First-principles data

Q: What does HISS give for NiSn (P6_3/mmc)?
A: The unit cell volume (Z = 2) is 66.55 Å³ and the volume per atom is 16.64 Å³.

Q: What does GAM give for SrAlPt2Sn (I-4m2)?
A: The unit cell volume is 225.2 Å³ and the number of formula units Z is 2.